SrPd2Zn3 (P6/mmm) by MS2 -> unit cell volume 107.7 Å³, number of atoms in the cell 6
MgCN2 (R-3m) by r²SCAN+rVV10 -> cell volume V (hexagonal axes) 129.1 Å³, number of atoms in the cell 12
YMoPb (No. 129) by rMS-RPBEl -> conventional cell volume 139.3 Å³, number of formula units Z 2, volume per atom 23.22 Å³
LuY2N3 (P-3m1) by GGA-PBEsol -> volume of the conventional unit cell (Z = 1) 83.10 Å³
LuIrCoIn (F-43m) by HSE06 -> conventional cell volume 268.3 Å³, number of formula units Z 4
MgZn2P2 (P-3m1) by TM (remark: doubtful: the cell isn't fully relaxed) -> volume of the unit cell 83.82 Å³, number of atoms in the cell 5
413 MAX phase AlTi4N3 by revTPSS -> unit-cell volume (16 atoms) 179.5 Å³
Au2AgSb2Sn (No. 115) by PET-OMat-S (machine-learned potential) -> cell volume V 149.1 Å³, number of atoms in the cell 6
LaAgOSe (No. 156) by MACE-MPA-0 (machine-learned potential) (remark: doubtful) -> cell volume V 95.86 Å³, number of atoms in the cell 4
Pb2ZrSnO6 (No. 38) by GGA-PBEsol -> unit cell volume 282.9 Å³, number of formula units Z 2, volume per atom 14.14 Å³
Mn3Fe2Al3 (No. 193) by r²SCAN -> unit cell volume (Z = 2) 218.2 Å³
potassium orthonitrate (K3NO4) (No. 62) by HSE06 -> unit cell volume 499.5 Å³, number of formula units Z 4
Ta2NbN3 (No. 189) by GGA-PBEsol -> unit cell volume 127.8 Å³, number of formula units Z 2
Ca3LaSe4 (I4/mmm) by r²SCAN+rVV10 -> cell volume V (16 atoms) 422.4 Å³
YInN2 (Cm) by PET-MAD-S 1.6+D3(BJ) (machine-learned potential) -> cell volume V 321.7 Å³, number of atoms in the cell 24, volume per atom 13.40 Å³
Ba2Cu2HfSe5 (No. 12) by r²SCAN+rVV10 -> cell volume (Z = 2) 491.8 Å³
Hf2Te5 (No. 12) by r²SCAN+rVV10 -> cell volume (28 atoms) 894.3 Å³, volume per atom 31.94 Å³
PbZnO2 (No. 51) by LDA -> unit cell volume (8 atoms) 138.7 Å³
GaAl3Sb4 (No. 8) by PET-OMAD-S (machine-learned potential) -> cell volume 463.8 Å³, number of formula units Z 2, volume per atom 28.99 Å³
Hf4Zr4Mo3WIr4 (P-43m) by GGA-PBEsol -> unit cell volume 276.1 Å³, number of formula units Z 1
alpha-tin by SCAN -> cell volume 282.1 Å³, number of atoms in the cell 8, volume per atom 35.27 Å³
La6ScZn2 (C2/m) by r²SCAN -> volume of the conventional unit cell (18 atoms) 552.2 Å³
La2LuScO6 (No. 156) by SevenNet-l3i5+D3(BJ) (machine-learned potential) -> unit cell volume 141.0 Å³, number of formula units Z 1
orthorhombic copper germanium selenide (No. 44) by HSE12s+SOC -> cell volume V (Z = 2) 263.5 Å³